{"compound": "BaY5Bi6", "space_group": "C2/m", "method": "r2SCAN+rVV10", "energy above hull [meV/atom]": 57, "cohesive energy [eV/atom]": 4.35, "states at Fermi level [per eV per atom]": 0.23, "unenhanced Sommerfeld coefficient [mJ/(mol K²)]": 6.4, "density [g/cm³]": 7.68, "formation energy with spin-orbit coupling [eV/atom]": -1.080}